Formula	Space group	Functional	Result
Ni2MnIn	I4/mmm, tetragonal	DFT (r2SCAN)	magnitude of e²qQ/h at the Mn site 0.604 MHz; position of the highest-frequency peak in the manganese NQR spectrum 0.181 MHz; EFG Vzz (In) 0.92 ×10²¹ V/m²; EFG asymmetry parameter η at the In site 0.00; magnitude of e²qQ/h at the In site 17.1 MHz; position of the highest-frequency peak in the indium NQR spectrum 2.85 MHz
Ba2CrTaS6	Fm-3m, cubic	DFT (r2SCAN)	magnitude of e²qQ/h at the Cr site 0.597 MHz; position of the highest-frequency peak in the chromium NQR spectrum 0.299 MHz; EFG Vzz (Ta) 0.068 ×10²¹ V/m²; EFG asymmetry parameter η at the Ta site 0.00; magnitude of e²qQ/h at the Ta site 5.18 MHz; position of the highest-frequency peak in the tantalum NQR spectrum 1.11 MHz
TaVGaC	P-6m2	DFT (r2SCAN)	magnitude of e²qQ/h at the V site 1.10 MHz; position of the highest-frequency peak in the vanadium NQR spectrum 0.235 MHz; EFG Vzz (C) 0.22 ×10²¹ V/m²; EFG asymmetry parameter η at the C site 0.07
La2Au3As3	P63/mcm	r²SCAN+rVV10	magnitude of e²qQ/h at the As site 125 MHz; position of the highest-frequency peak in the arsenic NQR spectrum 67.2 MHz
LiScTeSe	P3m1, trigonal	r²SCAN+rVV10	magnitude of e²qQ/h at the Sc site 2.24 MHz; position of the highest-frequency peak in the scandium NQR spectrum 0.481 MHz; EFG Vzz (Te) -0.059 ×10²¹ V/m²; EFG asymmetry parameter η at the Te site 0.00; EFG Vzz (Se) -0.95 ×10²¹ V/m²; EFG asymmetry parameter η at the Se site 0.00
BaAsF	C2/m, monoclinic	r²SCAN+rVV10	magnitude of e²qQ/h at the As site 196 MHz; position of the highest-frequency peak in the arsenic NQR spectrum 98.6 MHz; EFG Vzz (F) -1.33 ×10²¹ V/m²; EFG asymmetry parameter η at the F site 0.03
K2CaZn2Se4	C2/m, monoclinic	r²SCAN+rVV10	magnitude of e²qQ/h at the Ca site 3.31 MHz; position of the highest-frequency peak in the calcium NQR spectrum 0.709 MHz; EFG Vzz (Zn) -3.65 ×10²¹ V/m²; EFG asymmetry parameter η at the Zn site 0.32; magnitude of e²qQ/h at the Zn site 10.8 MHz; position of the highest-frequency peak in the zinc NQR spectrum 3.16 MHz
SrRuOsP2	I-4m2, tetragonal	DFT (r2SCAN)	magnitude of e²qQ/h at the Ru site 75.1 MHz; position of the highest-frequency peak in the ruthenium NQR spectrum 22.5 MHz; EFG Vzz (P) -0.84 ×10²¹ V/m²
LaCuSnSeS2	Cmcm	DFT (r2SCAN)	magnitude of e²qQ/h at the Cu site 11.2 MHz; position of the highest-frequency peak in the copper NQR spectrum 6.29 MHz; EFG Vzz (Sn) 2.89 ×10²¹ V/m²; EFG asymmetry parameter η at the Sn site 0.98; EFG Vzz (Se) -14.4 ×10²¹ V/m²; EFG asymmetry parameter η at the Se site 0.26
Cs3ScSb2Te6	C2/m, monoclinic	r²SCAN+rVV10	magnitude of e²qQ/h at the Sb site 10.5 MHz; position of the highest-frequency peak in the antimony NQR spectrum 3.14 MHz
BaBiMgF7	P21/c, monoclinic	DFT (r2SCAN)	magnitude of e²qQ/h at the Bi site 110 MHz; position of the highest-frequency peak in the bismuth NQR spectrum 17.9 MHz; EFG Vzz (Mg) -1.41 ×10²¹ V/m²; EFG asymmetry parameter η at the Mg site 0.68; magnitude of e²qQ/h at the Mg site 6.76 MHz; position of the highest-frequency peak in the magnesium NQR spectrum 1.89 MHz
Ba2SrIr	Immm	r²SCAN+rVV10	magnitude of e²qQ/h at the Sr site 68.3 MHz; position of the highest-frequency peak in the strontium NQR spectrum 11.4 MHz
Sr2MgSn6	P-3m1, trigonal	DFT (r2SCAN)	magnitude of e²qQ/h at the Mg site 3.83 MHz; position of the highest-frequency peak in the magnesium NQR spectrum 1.15 MHz; EFG Vzz (Sn) -10.6 ×10²¹ V/m²; EFG asymmetry parameter η at the Sn site 0.91
KGeF3	P21/m, monoclinic	r²SCAN+rVV10	magnitude of e²qQ/h at the Ge site 93.5 MHz; position of the highest-frequency peak in the germanium NQR spectrum 15.6 MHz
Cs2CaCu3F12	R-3m, rhombohedral	DFT (r2SCAN)	magnitude of e²qQ/h at the Ca site 2.38 MHz; position of the highest-frequency peak in the calcium NQR spectrum 0.509 MHz; EFG Vzz (Cu) -8.71 ×10²¹ V/m²; EFG asymmetry parameter η at the Cu site 0.10; magnitude of e²qQ/h at the Cu site 46.3 MHz; position of the highest-frequency peak in the copper NQR spectrum 23.2 MHz
MnPuO4(OH)2	Cm, monoclinic	r²SCAN+U	magnitude of e²qQ/h at the H site 0.180 MHz; position of the highest-frequency peak in the hydrogen NQR spectrum 0.143 MHz
Ba5InI4	I4/m	r²SCAN+rVV10	magnitude of e²qQ/h at the I site 46.8 MHz; position of the highest-frequency peak in the iodine NQR spectrum 12.7 MHz
CaScTiPt2	I-4m2	DFT (r2SCAN)	magnitude of e²qQ/h at the Sc site 19.5 MHz; position of the highest-frequency peak in the scandium NQR spectrum 4.19 MHz; EFG Vzz (Ti) 1.95 ×10²¹ V/m²; EFG asymmetry parameter η at the Ti site 0.00; magnitude of e²qQ/h at the Ti site 11.6 MHz; position of the highest-frequency peak in the titanium NQR spectrum 2.49 MHz
Hf6InAl	P4/mmm	DFT (r2SCAN)	magnitude of e²qQ/h at the Al site 0.906 MHz; position of the highest-frequency peak in the aluminum NQR spectrum 0.272 MHz
RbGdCuSe3	Cmcm, orthorhombic	r²SCAN+rVV10	magnitude of e²qQ/h at the Gd site 145 MHz; position of the highest-frequency peak in the gadolinium NQR spectrum 72.7 MHz; EFG Vzz (Cu) 3.44 ×10²¹ V/m²; EFG asymmetry parameter η at the Cu site 0.38; magnitude of e²qQ/h at the Cu site 18.3 MHz; position of the highest-frequency peak in the copper NQR spectrum 9.36 MHz
Hf3Mn2Ni	P4/mmm, tetragonal	DFT (r2SCAN)	magnitude of e²qQ/h at the Ni site 10.8 MHz; position of the highest-frequency peak in the nickel NQR spectrum 5.40 MHz
HfRuAl	P-62m, hexagonal	DFT (r2SCAN)	magnitude of e²qQ/h at the Al site 4.81 MHz; position of the highest-frequency peak in the aluminum NQR spectrum 1.31 MHz
BaSrCu2As4	Amm2, orthorhombic	DFT (r2SCAN)	magnitude of e²qQ/h at the Sr site 9.83 MHz; position of the highest-frequency peak in the strontium NQR spectrum 1.64 MHz
Y6InGe2Te3	C2/m, monoclinic	r²SCAN+rVV10	magnitude of e²qQ/h at the Ge site 4.74 MHz; position of the highest-frequency peak in the germanium NQR spectrum 0.737 MHz